DFT results

Compound; Space group; Functional; Calculated lowest direct bandgap [eV]
Ba2NpO6Y; No. 12; DFT-HSE06; 3.09